Calculated properties

When LaScZn2 [P4/mmm, no. 123] is calculated with r2SCAN, the ratio of absorption cross-section to particle volume for a small sphere suspended in water at wavelengths of 400 to 700 nm is 18 μm²/μm³ and the ratio of absorption cross-section to particle volume for a small sphere suspended in water at wavelengths of 700 to 1350 nm is 5.8 μm²/μm³. We ran r2SCAN on B2 OsZr and found that its ratio of absorption cross-section to particle volume for a small sphere suspended in water at wavelengths of 400 to 700 nm is 7.0 μm²/μm³ and its ratio of absorption cross-section to particle volume for a small sphere suspended in water at wavelengths of 700 to 1350 nm is 4.0 μm²/μm³. When LaScRuSi2 [I-4m2] is calculated with r2SCAN, the ratio of absorption cross-section to particle volume for a small sphere suspended in water at wavelengths of 400 to 700 nm is 13 μm²/μm³ and the ratio of absorption cross-section to particle volume for a small sphere suspended in water at wavelengths of 700 to 1350 nm is 4.6 μm²/μm³. When B3SiY2 [Fmmm, no. 69] is calculated with r2SCAN, the ratio of absorption cross-section to particle volume for a small sphere suspended in water at wavelengths of 400 to 700 nm is 13 μm²/μm³ and the ratio of absorption cross-section to particle volume for a small sphere suspended in water at wavelengths of 700 to 1350 nm is 10 μm²/μm³. When Bi3La4N2Sr2 [I4/mmm, no. 139] is calculated with r2SCAN+rVV10, the ratio of absorption cross-section to particle volume for a small sphere suspended in water at wavelengths of 400 to 700 nm is 7.7 μm²/μm³ and the ratio of absorption cross-section to particle volume for a small sphere suspended in water at wavelengths of 700 to 1350 nm is 2.8 μm²/μm³. We ran r2SCAN on CaCuGeSi2Sr [Fmmm, no. 69] and found that its ratio of absorption cross-section to particle volume for a small sphere suspended in water at wavelengths of 400 to 700 nm is 10 μm²/μm³ and its ratio of absorption cross-section to particle volume for a small sphere suspended in water at wavelengths of 700 to 1350 nm is 5.0 μm²/μm³. When GeRh2Ta [Cmcm, no. 63] is calculated with r2SCAN, the ratio of absorption cross-section to particle volume for a small sphere suspended in water at wavelengths of 400 to 700 nm is 8.7 μm²/μm³ and the ratio of absorption cross-section to particle volume for a small sphere suspended in water at wavelengths of 700 to 1350 nm is 4.5 μm²/μm³. When In3Pt4Sr2Y [P-4m2, no. 115] is calculated with r2SCAN, the ratio of absorption cross-section to particle volume for a small sphere suspended in water at wavelengths of 400 to 700 nm is 26 μm²/μm³ and the ratio of absorption cross-section to particle volume for a small sphere suspended in water at wavelengths of 700 to 1350 nm is 6.5 μm²/μm³.